Simulation summary

Task: estimate the DFT (r2SCAN) result for AgGaGeO4 (I-4).
Answer: elastic constant (C11) 111 GPa, elastic constant (C12) 60.5 GPa, elastic constant (C13) 65.9 GPa, elastic constant (C33) 82.9 GPa, elastic constant (C44) 25.0 GPa and elastic constant (C66) 26.4 GPa

Q: What does hybrid DFT (HSE06) give for the Ti-Au compound Ti₃Au₅ (P4/mmm) (remark: doubtful: it includes the strain energy of another functional's geometry)?
A: The energy of formation is -0.43 eV/atom.

Task: estimate the hybrid DFT (HSE06) result for a C_{As} center in Ba₂CaAl₂As₄ (barium calcium aluminum arsenide) (C2/m) (site 4i at 0.21 0 0.18).
Answer: transition level above valence band (0/-1) 0.04 eV and transition level below conduction band (0/-1) 0.80 eV

Q: What does DFT (r2SCAN) give for CaCuScTe₂Se (Cmcm)?
A: The elastic constant (C11) is 106 GPa, the elastic constant (C12) is 32.0 GPa, the elastic constant (C13) is 26.8 GPa, the elastic constant (C22) is 87.9 GPa, the elastic constant (C23) is 32.8 GPa and the elastic constant (C33) is 95.3 GPa.

Q: What does DFT (r2SCAN) give for Ca₅SnS₆ (calcium tin sulfide) (C2/m)?
A: The elastic constant (C11) is 110 GPa, the elastic constant (C12) is 32.2 GPa, the elastic constant (C13) is 40.4 GPa, the elastic constant (C22) is 110 GPa, the elastic constant (C23) is 40.3 GPa and the elastic constant (C33) is 101 GPa.

Task: estimate the DFT (r2SCAN) result for BaRh₃GeB (Cmcm).
Answer: states at the Fermi level 0.33 per eV per atom

Q: What does DFT (r2SCAN) give for SrPd9As2 (I41/amd)?
A: The states at the Fermi level per eV per atom of its element (Sr 4d) is 0.18, the states at the Fermi level per eV per atom of its element (Pd 4d) is 0.34, the states at the Fermi level per eV per atom of its element (As 4s) is 0.059 and the states at the Fermi level per eV per atom of its element (As 4p) is 0.51.

Task: estimate the DFT (r2SCAN) result for LaEuRu₄Si₄ (lanthanum europium ruthenium silicide) (P4/mmm).
Answer: energy of formation -0.88 eV/atom